InAl4P5 (R3m) / DFT-PBEsol / softest optical mode frequency at q = 0 (negative if unstable) 51.11 cm-1 / average high-frequency dielectric constant 8.736 / orientation-averaged phonon thermal conductivity at 300 K 30.90 W/(m K) / lattice thermal conductivity perpendicular to the c axis at 300 K 40.03 W/(m K) / average lattice thermal conductivity of the isotopically pure crystal at 300 K 30.94 W/(m K) / n_avg (long-wavelength limit, mean over directions) 2.956